First-principles data

DFT-r2SCAN run on Hf3Pd2Zn7 intermetallic (space group R-3m) finished: magnetic moment = 0.18 μB per atom
DFT-r2SCAN run on Gd2InGe2 (gadolinium indium germanide) (space group P4/mbm) finished: K_0 = 69 GPa
r²SCAN+U+rVV10 run on cupric dichromate (space group P2_1) (remark: the magnetic order is undecided) finished: highest magnetic moment on any atom = 0.71 μB, volume magnetization μ_0M = 0.08 T, ferromagnetic stabilization energy relative to the lowest competing magnetic order = 0.0 meV per magnetic atom
DFT-r2SCAN run on CaIr2As2 (space group P3221) finished: V_zz at the Ca nucleus = -1.54 ×10²¹ V/m², EFG asymmetry parameter η at the Ca site = 0.26, Ca quadrupolar coupling constant C_Q (absolute value) = 1.52 MHz, maximum calcium nuclear quadrupole resonance (NQR) frequency = 0.323 MHz, V_zz at the As nucleus = -8.29 ×10²¹ V/m², EFG asymmetry parameter η at the As site = 0.36
DFT-PBEsol run on Sr2FeO4 (strontium iron oxide) (space group I4/mmm) finished: electrical resistivity at 300 K = 62.0 μΩ·cm
DFT-r2SCAN run on Rb2ThF6 (rubidium thorium fluoride) (space group P-62m) (remark: signs depend on the cell's orientation) finished: 11 component of the linear electro-optic tensor r = 1.12 pm/V
rVV10 run on PbZnSSe (space group P6_3mc) finished: mean atomic volume = 26.4 Å³ per atom
DFT-r2SCAN run on Pt6Ga8Si (platinum gallium silicide) (space group R-3) finished: average DOS within approximately ±0.4 eV of the Fermi level = 0.204 states/eV per atom
DFT-r2SCAN run on Mg3MnN3 (magnesium manganese nitride) (space group Cmcm) finished: number of electrons in occupied 3d states per Mn atom = 5.4, occupied Mn 3d band center relative to the valence band maximum = -2.88 eV, number of electrons in occupied 2p states per N atom = 4.7, occupied N 2p band center relative to the valence band maximum = -3.63 eV
r²SCAN+rVV10 run on I4/mmm K2HgO2(001) on Fm-3m HfO2(110) finished: work of separation W_sep = 0.73 J m⁻², d_min (film–substrate) = 2.12 Å, interfacial dipole energy = -3.51 eV
r²SCAN+rVV10 run on Y4PtPTe2 (space group P2/m) finished: rigidity modulus = 37.2 GPa, elastic modulus = 95.2 GPa, Poisson's coefficient ν = 0.28, crystal density = 6.59 g/cc, bulk modulus under hydrostatic loading = 72.2 GPa, A^U = 0.89
DFT-r2SCAN run on Ca2MgF6 (calcium magnesium fluoride) (space group P4_2/mnm) finished: hull distance = 70 meV atom⁻¹, atomisation energy per atom = 5.28 eV atom⁻¹, crystal density = 2.88 g/cc